GaLaSe$_2$ in No. 6
functional: r²SCAN+rVV10
net moment: 0.00 μB/formula unit

CoMnB$_2$O$_6$ in No. 148
functional: r²SCAN+U
total spin moment: 0.00 μB/formula unit

CsBe$_2$BO$_3$F$_2$ in No. 155
functional: r²SCAN+rVV10
total spin moment: 0.00 μB per formula unit

Al$_3$Rh$_2$La in No. 63
functional: DFT-r2SCAN
net magnetic moment: 0.00 μB per formula unit

Co$_4$FePa in No. 187
functional: OFR2
net moment per formula unit: 6.46 μB

GdSiO in No. 12
functional: DFT-PBEsol
magnetic moment per formula unit: 0.00 μB

K$_2$SiAs$_2$ in No. 72
functional: r²SCAN+rVV10
net moment m per formula unit: 0.00 μ_B

Al$_2$CuY in No. 63
functional: DFT-r2SCAN
total spin moment: 0.00 μB per formula unit